First-principles data

## BaNiP2O7 (P-1, triclinic)
r2SCAN+U results
constant-volume heat capacity at 50 K: 35 J/(mol K)
constant-volume heat capacity at 100 K: 82 J/(mol K)
constant-volume heat capacity at 200 K: 145 J/(mol K)
constant-volume heat capacity at 298 K: 183 J/(mol K)
constant-volume heat capacity at 600 K: 239 J/(mol K)
constant-volume heat capacity at 1000 K: 260 J/(mol K)

## Th2Pd2In (P4/mbm, tetragonal)
r2SCAN results
constant-volume heat capacity at 50 K: 73.0 J/(mol K)
constant-volume heat capacity at 100 K: 107.0 J/(mol K)
constant-volume heat capacity at 200 K: 120.0 J/(mol K)
constant-volume heat capacity at 298 K: 122.5 J/(mol K)
constant-volume heat capacity at 600 K: 124.0 J/(mol K)
constant-volume heat capacity at 1000 K: 124.5 J/(mol K)

## 3R-MoTe2
r2SCAN+rVV10 results
constant-volume heat capacity at 50 K: 23.7 J/(mol K)
constant-volume heat capacity at 100 K: 48.9 J/(mol K)
constant-volume heat capacity at 200 K: 66.3 J/(mol K)
constant-volume heat capacity at 298 K: 70.8 J/(mol K)
constant-volume heat capacity at 600 K: 73.8 J/(mol K)
constant-volume heat capacity at 1000 K: 74.4 J/(mol K)

## Zr2N2S (P-3m1)
r2SCAN results
constant-volume heat capacity at 50 K: 11.5 J/(mol K)
constant-volume heat capacity at 100 K: 40.5 J/(mol K)
constant-volume heat capacity at 200 K: 78.0 J/(mol K)
constant-volume heat capacity at 298 K: 97.0 J/(mol K)
constant-volume heat capacity at 600 K: 116.5 J/(mol K)
constant-volume heat capacity at 1000 K: 121.5 J/(mol K)

## BaMgSi (Pnma, orthorhombic)
r2SCAN results
constant-volume heat capacity at 50 K: 23.7 J/(mol K)
constant-volume heat capacity at 100 K: 48.6 J/(mol K)
constant-volume heat capacity at 200 K: 66.0 J/(mol K)
constant-volume heat capacity at 298 K: 70.5 J/(mol K)
constant-volume heat capacity at 600 K: 73.8 J/(mol K)
constant-volume heat capacity at 1000 K: 74.4 J/(mol K)

## Mg3Al2Se6 (R3, rhombohedral)
r2SCAN+rVV10 results
constant-volume heat capacity at 50 K: 80 J/(mol K)
constant-volume heat capacity at 100 K: 152 J/(mol K)
constant-volume heat capacity at 200 K: 224 J/(mol K)
constant-volume heat capacity at 298 K: 249 J/(mol K)
constant-volume heat capacity at 600 K: 267 J/(mol K)
constant-volume heat capacity at 1000 K: 272 J/(mol K)

## Ti5TaC6 (C2/m)
r2SCAN results
constant-volume heat capacity at 50 K: 12 J/(mol K)
constant-volume heat capacity at 100 K: 56 J/(mol K)
constant-volume heat capacity at 200 K: 148 J/(mol K)
constant-volume heat capacity at 298 K: 206 J/(mol K)
constant-volume heat capacity at 600 K: 270 J/(mol K)
constant-volume heat capacity at 1000 K: 288 J/(mol K)

## SrAsO3 (P1)
r2SCAN results
constant-volume heat capacity at 50 K: 26.0 J/(mol K)
constant-volume heat capacity at 100 K: 52.5 J/(mol K)
constant-volume heat capacity at 200 K: 82.0 J/(mol K)
constant-volume heat capacity at 298 K: 97.0 J/(mol K)
constant-volume heat capacity at 600 K: 115.5 J/(mol K)
constant-volume heat capacity at 1000 K: 121.0 J/(mol K)

## BaWTeO5F2 (P21/c, monoclinic)
r2SCAN results
constant-volume heat capacity at 50 K: 51 J/(mol K)
constant-volume heat capacity at 100 K: 101 J/(mol K)
constant-volume heat capacity at 200 K: 164 J/(mol K)
constant-volume heat capacity at 298 K: 197 J/(mol K)
constant-volume heat capacity at 600 K: 232 J/(mol K)
constant-volume heat capacity at 1000 K: 243 J/(mol K)

## Sr2Ca2As2O (I4/mmm)
r2SCAN+rVV10 results
constant-volume heat capacity at 50 K: 53.2 J/(mol K)
constant-volume heat capacity at 100 K: 110.6 J/(mol K)
constant-volume heat capacity at 200 K: 149.8 J/(mol K)
constant-volume heat capacity at 298 K: 162.4 J/(mol K)
constant-volume heat capacity at 600 K: 171.5 J/(mol K)
constant-volume heat capacity at 1000 K: 173.6 J/(mol K)

## Sr3La4O9 (R3)
r2SCAN results
constant-volume heat capacity at 50 K: 99 J/(mol K)
constant-volume heat capacity at 100 K: 203 J/(mol K)
constant-volume heat capacity at 200 K: 310 J/(mol K)
constant-volume heat capacity at 298 K: 352 J/(mol K)
constant-volume heat capacity at 600 K: 386 J/(mol K)
constant-volume heat capacity at 1000 K: 394 J/(mol K)

## K2PtS2 (Immm, orthorhombic)
r2SCAN results
constant-volume heat capacity at 50 K: 42.0 J/(mol K)
constant-volume heat capacity at 100 K: 79.5 J/(mol K)
constant-volume heat capacity at 200 K: 108.0 J/(mol K)
constant-volume heat capacity at 298 K: 116.5 J/(mol K)
constant-volume heat capacity at 600 K: 122.5 J/(mol K)
constant-volume heat capacity at 1000 K: 124.0 J/(mol K)

## Ge2TeSe (R3m, rhombohedral)
r2SCAN+rVV10 results
constant-volume heat capacity at 50 K: 45.6 J/(mol K)
constant-volume heat capacity at 100 K: 76.8 J/(mol K)
constant-volume heat capacity at 200 K: 92.8 J/(mol K)
constant-volume heat capacity at 298 K: 96.4 J/(mol K)
constant-volume heat capacity at 600 K: 98.8 J/(mol K)
constant-volume heat capacity at 1000 K: 99.6 J/(mol K)

## Sr3W2O9 (C2/c, monoclinic)
r2SCAN results
constant-volume heat capacity at 50 K: 62 J/(mol K)
constant-volume heat capacity at 100 K: 139 J/(mol K)
constant-volume heat capacity at 200 K: 227 J/(mol K)
constant-volume heat capacity at 298 K: 273 J/(mol K)
constant-volume heat capacity at 600 K: 323 J/(mol K)
constant-volume heat capacity at 1000 K: 339 J/(mol K)

## CuCoGeS4 (Imma, orthorhombic)
r2SCAN results
constant-volume heat capacity at 50 K: 23.1 J/(mol K)
constant-volume heat capacity at 100 K: 71.4 J/(mol K)
constant-volume heat capacity at 200 K: 130.9 J/(mol K)
constant-volume heat capacity at 298 K: 152.6 J/(mol K)
constant-volume heat capacity at 600 K: 168.7 J/(mol K)
constant-volume heat capacity at 1000 K: 172.2 J/(mol K)

## Mg2Al2Se4S (P-3m1, trigonal)
r2SCAN+rVV10 results
constant-volume heat capacity at 50 K: 54.0 J/(mol K)
constant-volume heat capacity at 100 K: 120.6 J/(mol K)
constant-volume heat capacity at 200 K: 182.7 J/(mol K)
constant-volume heat capacity at 298 K: 203.4 J/(mol K)
constant-volume heat capacity at 600 K: 218.7 J/(mol K)
constant-volume heat capacity at 1000 K: 222.3 J/(mol K)

## hexagonal YGaO3 (P63cm)
r2SCAN results
constant-volume heat capacity at 50 K: 10.5 J/(mol K)
constant-volume heat capacity at 100 K: 36.0 J/(mol K)
constant-volume heat capacity at 200 K: 76.5 J/(mol K)
constant-volume heat capacity at 298 K: 97.0 J/(mol K)
constant-volume heat capacity at 600 K: 116.5 J/(mol K)
constant-volume heat capacity at 1000 K: 121.5 J/(mol K)

## Sr2CdZnO2S2 (P3m1, trigonal)
r2SCAN results
constant-volume heat capacity at 50 K: 52.8 J/(mol K)
constant-volume heat capacity at 100 K: 107.2 J/(mol K)
constant-volume heat capacity at 200 K: 159.2 J/(mol K)
constant-volume heat capacity at 298 K: 178.4 J/(mol K)
constant-volume heat capacity at 600 K: 193.6 J/(mol K)
constant-volume heat capacity at 1000 K: 197.6 J/(mol K)

## Sr4P2Se (Fd-3m, cubic)
r2SCAN+rVV10 results
constant-volume heat capacity at 50 K: 67.9 J/(mol K)
constant-volume heat capacity at 100 K: 123.9 J/(mol K)
constant-volume heat capacity at 200 K: 158.2 J/(mol K)
constant-volume heat capacity at 298 K: 166.6 J/(mol K)
constant-volume heat capacity at 600 K: 172.9 J/(mol K)
constant-volume heat capacity at 1000 K: 173.6 J/(mol K)

## zinc-blende GeSi
r2SCAN results
constant-volume heat capacity at 50 K: 8.6 J/(mol K)
constant-volume heat capacity at 100 K: 20.8 J/(mol K)
constant-volume heat capacity at 200 K: 36.4 J/(mol K)
constant-volume heat capacity at 298 K: 42.8 J/(mol K)
constant-volume heat capacity at 600 K: 48.0 J/(mol K)
constant-volume heat capacity at 1000 K: 49.2 J/(mol K)

## α-TeO2 (P41212)
r2SCAN results
constant-volume heat capacity at 50 K: 12.9 J/(mol K)
constant-volume heat capacity at 100 K: 29.4 J/(mol K)
constant-volume heat capacity at 200 K: 49.5 J/(mol K)
constant-volume heat capacity at 298 K: 59.4 J/(mol K)
constant-volume heat capacity at 600 K: 69.9 J/(mol K)
constant-volume heat capacity at 1000 K: 72.9 J/(mol K)
observed: heat capacity = 66.5 J/(mol K) (298 K)

## CoAuS2 (P63/mmc, hexagonal)
r2SCAN results
constant-volume heat capacity at 50 K: 22.0 J/(mol K)
constant-volume heat capacity at 100 K: 42.4 J/(mol K)
constant-volume heat capacity at 200 K: 73.2 J/(mol K)
constant-volume heat capacity at 298 K: 85.6 J/(mol K)
constant-volume heat capacity at 600 K: 96.0 J/(mol K)
constant-volume heat capacity at 1000 K: 98.4 J/(mol K)

## ErSCl (Pmmn)
r2SCAN+rVV10 results
constant-volume heat capacity at 50 K: 23.1 J/(mol K)
constant-volume heat capacity at 100 K: 45.6 J/(mol K)
constant-volume heat capacity at 200 K: 64.2 J/(mol K)
constant-volume heat capacity at 298 K: 69.6 J/(mol K)
constant-volume heat capacity at 600 K: 73.5 J/(mol K)
constant-volume heat capacity at 1000 K: 74.4 J/(mol K)

## Ag3CrO4F (P-43m, cubic)
r2SCAN results
constant-volume heat capacity at 50 K: 78.3 J/(mol K)
constant-volume heat capacity at 100 K: 125.1 J/(mol K)
constant-volume heat capacity at 200 K: 166.5 J/(mol K)
constant-volume heat capacity at 298 K: 186.3 J/(mol K)
constant-volume heat capacity at 600 K: 210.6 J/(mol K)
constant-volume heat capacity at 1000 K: 218.7 J/(mol K)